DFT results

| Formula | Symmetry | Case | Method | Remark | Result | lab value |
|---|---|---|---|---|---|---|
| Sc4RhAg2In | R-3m | - | r2SCAN | - | interband imaginary permittivity ε″ at 0.5 eV 50; interband imaginary permittivity ε″ at 0.75 eV 46; interband imaginary permittivity ε″ at 1 eV 28; interband imaginary permittivity ε″ at 1.25 eV 18; interband imaginary permittivity ε″ at 1.5 eV 14; interband imaginary permittivity ε″ at 2 eV 12 | - |
| Sc5InAl4 | P4/mmm | - | r2SCAN | - | V/N 19.8 A^3/atom | - |
| ordered Cd0.5Zn0.5Se | R3m | substitutional indium on the cadmium site | HSE06 | - | trap level E_t − E_v (0/+1) 1.71 eV; donor ionization energy (0/+1) 0.02 eV | - |
| baddeleyite-type hafnium dioxide | - | substitutional sulfur on the oxygen site paired with hydrogen in an interstitial position | HSE06 | S_O–H_i(+7) is lower with its parts further apart; S_O–H_i(+7) may not be converged; a level of S_O–H_i may be missing | net magnetic moment of the defect with charge +7 0 Bohr magnetons | - |
| hexagonal close-packed ruthenium metal | - | - | r2SCAN | - | cell length a 2.706 angstrom; lattice parameter c 4.271 angstrom | a = 2.699, c = 4.273 Å (hcp) |
| TiCu6Zn | C2/m | - | r2SCAN | - | stiffness matrix element C44 96.3 GPa; stiffness matrix element C55 49.5 GPa; stiffness matrix element C66 83.4 GPa; stiffness matrix element C15 -32.6 GPa; stiffness matrix element C25 -1.7 GPa; stiffness matrix element C35 33.3 GPa | - |
| Na2HgPb | Cmcm | - | r2SCAN | - | Fermi-level density of states g(E_F) in the presence of SOC 0.18 per eV per atom | - |
| Ca3Ir8B6 | Fmmm | - | r2SCAN | - | unscreened Drude plasma frequency ħω_p 3.14 eV; lowest bare plasma energy over all polarisations 2.82 eV; lowest bulk plasmon energy 18.15 eV; fraction of incident sunlight absorbed by an opaque specimen 50 %; luminous transmittance T_lum for a 10 nm thin film 27 %; bandwidth of hyperbolic dispersion 0.00 eV | - |
| chromium difluoride dioxide (CrO2F2) | P2_1/c | electrons as charge carriers | r2SCAN+SOC | The electrons are so heavy that they may hop rather than move in bands, which the calculation assumes | S (900 K, doping 1e+18 cm⁻³) -876 uV/K; S (900 K, doping 1e+19 cm⁻³) -677 uV/K; S (900 K, doping 1e+20 cm⁻³) -479 uV/K; S (900 K, doping 1e+21 cm⁻³) -280 uV/K | - |
| BaSb2Se4 | P2_1/c | - | r2SCAN+rVV10 | - | average Bader volume of Ba 27.4 Å^3; average Bader volume of Sb 24.3 Å^3; average Bader volume of Se 32.7 Å^3 | - |
| Ta6MoOs | I4/mmm | - | r2SCAN | - | bandwidth of hyperbolic dispersion 0.00 eV; absorptive part ε_2 of the interband dielectric function averaged from 800 to 2500 nm 25 | - |
| LiNbAs2O7 | P1 | interstitial H, in the growth that favours it most | r2SCAN with HSE06 band edges | - | formation energy in the +1 charge state with the Fermi level at the valence band maximum -1.84 eV; formation energy in the -1 charge state with the Fermi level at the valence band maximum 3.78 eV | - |
| InMoO4F | C2/m | - | r2SCAN | - | total (electronic + ionic) dielectric constant 6.0 | - |
| Rh2ZnIn | P4/mmm | - | BEEF-vdW | without LO-TO splitting | highest phonon wavenumber at q = 0 (without LO–TO splitting) 200 cm⁻¹ | - |
| K3PuO4(OH)2·2H2O | P2_1/c | - | r2SCAN | - | density of states effective mass for electrons 9.1 m₀; conduction-band effective DOS at room temperature 6.9e+20 cm⁻³; E(next same-spin CB) − E(lowest CB) 0.00 eV; spin splitting between the conduction band edges 0.07 eV; hole mass 4.3 m₀; effective hole mass for density of states calculations 2.6 m₀ | - |
| silver hexafluoroantimonate(V) (AgSbF6) | R-3 | - | SevenNet-l3i5 (machine-learned potential) | - | G_VRH 3.97 GPa; E_VRH 9.43 GPa; second-order elastic constant C11 8.36 GPa; second-order elastic constant C12 -0.21 GPa; second-order elastic constant C13 6.16 GPa; second-order elastic constant C33 17.64 GPa | - |
| Ba2BiMnS5 | Cmc2_1 | - | r2SCAN+rVV10 | - | maximum spin moment within an atomic sphere 3.48 Bohr magnetons; relative energy of the lowest-lying non-altermagnetic spin structure (lowest altermagnet taken as zero) -6.7 meV per magnetic atom | - |
| MgGaAlGe | R3m | - | r2SCAN | - | interband imaginary permittivity ε″ at 3 eV 29; interband imaginary permittivity ε″ at 5 eV 5.6 | - |
| Ga5AlN3P3 | Cm | neutral Ga vacancy (next to 4 P), 36-atom cell | AM05 | - | computed energy separation between the highest filled and lowest empty states 0.000 eV | - |
| Zr5Ge3N | P6_3/mcm | - | r2SCAN | - | root-mean-square Fermi velocity 0.34 ×10⁶ m/s; ω_log 17 meV; root-mean-square phonon energy ħω_2 weighted by electron–phonon coupling 22 meV; λ⟨ω²⟩ 200 meV²; median phonon energy weighted by α²F(ω)/ω 16 meV; highest phonon energy ħω_max 70 meV | - |
| Sr3B6O11F2 | P2_1 | fluorine on the oxygen site, Wyckoff position 2a (0.31, 0.02, 0.69) | r2SCAN with HSE06 band edges | - | trap level E_t − E_v (-1/+1) 5.02 eV; trap depth E_c − E_t (-1/+1) 2.22 eV | - |
| Pt2Cu5Al | Pbam | - | r2SCAN | - | intensity reflection coefficient at 450 nm 56 %; intensity reflection coefficient at 550 nm 61 %; intensity reflection coefficient at 633 nm 66 %; intensity reflection coefficient at 650 nm 67 % | - |
| C8H16CuN8Ni | P-1 | - | HSE06 | - | computed smallest direct gap 4.20 eV | - |
| Th6AsSe2S3 | C2/m | - | r2SCAN | - | Fermi-level density of states g(E_F) in the presence of SOC 0.58 per eV per atom | - |